[r2SCAN] double perovskite strontium copper tungstate: density = 6.94 g/cm3, energy relative to competing phases = 15 meV atom⁻¹, cohesive energy E_c = 5.76 eV per atom